DFT results

At the HSE06 level, Ta2CrMn (Fm-3m) shows a conventional cell volume (Z = 4) of 228.6 Å³.

At the r²SCAN level, CaF2 (P4_2/mnm, No. 136) shows a conventional cell volume of 95.78 Å³, a number of formula units Z of 2 and a volume per atom of 15.96 Å³.

According to r²SCAN, La2CuHfS5 (Cmc2_1, No. 36) has a conventional cell volume of 756.7 Å³ and a number of formula units Z of 4.

At the vdW-DF2 level, PtPdNi2Si4 (Pm, No. 6) shows a conventional cell volume (Z = 1) of 120.5 Å³.

According to PBEsol, Al3P2As (Imm2, No. 44) has a conventional cell volume of 254.6 Å³ and a number of atoms in the cell of 12.

According to r2SCAN+rVV10, SnBrCl (Pnma, No. 62) has a conventional cell volume (12 atoms) of 356.8 Å³.

At the r²SCAN level, Mn2FeNiB4 (Pmma) shows a conventional cell volume (16 atoms) of 132.3 Å³ and a volume per atom of 8.270 Å³.

At the r²SCAN level, Ba2Mn2O5 (C2, No. 5) shows a conventional cell volume (54 atoms) of 774.4 Å³.

According to PBEsol, ZrTaC2 (C2/m) has a conventional cell volume of 187.7 Å³ and a number of formula units Z of 4.

According to SevenNet-0 (machine-learned potential), LuIn2Ga (P4/mmm, No. 123) has a conventional cell volume of 90.98 Å³ and a number of formula units Z of 1.

According to PBEsol, In2Al3Ga5N10 (Pm, No. 6) has a conventional cell volume of 194.1 Å³, a number of atoms in the cell of 20 and a volume per atom of 9.707 Å³.

At the HSE06+D3 level, BBr3 (P6_3/m, No. 176) shows a conventional cell volume of 278.7 Å³, a number of formula units Z of 2 and a volume per atom of 34.83 Å³.

At the PBEsol level, HfSi2O6 (C222, No. 21) shows a conventional cell volume of 309.6 Å³, a number of atoms in the cell of 18 and a volume per atom of 17.20 Å³.

At the r2SCAN+U+rVV10 level, RbMn2O3(OH) (P-1, No. 2) shows a conventional cell volume of 184.8 Å³ and a number of atoms in the cell of 16.

At the r²SCAN level, Ir6InSn2B3 (P-62m, No. 189) shows a conventional cell volume of 361.2 Å³, a number of formula units Z of 2 and a volume per atom of 15.05 Å³.

At the MACE-MPA-0 (machine-learned potential) level, SnO2 (P6422) shows a conventional cell volume of 206.6 Å³, a number of atoms in the cell of 9 and a volume per atom of 22.96 Å³.

According to r2SCAN+rVV10, RbYbSiS4 (P2_12_12_1, No. 19) has a conventional cell volume of 699.2 Å³ and a number of formula units Z of 4.

At the r²SCAN level, Rb2NaCrF5 (P4/mmm, No. 123) shows a conventional cell volume (9 atoms) of 154.3 Å³.

At the HSE12 level, MgAgZn2 (I4/mmm, No. 139) shows a conventional cell volume (8 atoms) of 133.0 Å³.

According to PET-MAD-S 1.6 (machine-learned potential), SnBiSbS4 (I-4m2, No. 119) has a conventional cell volume (Z = 2) of 358.0 Å³.

At the r²SCAN level, C15 LaIr2 shows a conventional cell volume (Z = 8) of 457.0 Å³.

According to LDA, Sc2YAlN4 (P4mm, No. 99) has a conventional cell volume of 90.33 Å³, a number of atoms in the cell of 8 and a volume per atom of 11.29 Å³.

At the MS2 level, CaZn2In (P4/mmm, No. 123) shows a conventional cell volume (Z = 1) of 84.02 Å³.

At the r²SCAN level, VCuGa2 (P4/mmm, No. 123) shows a conventional cell volume of 53.92 Å³ and a number of atoms in the cell of 4.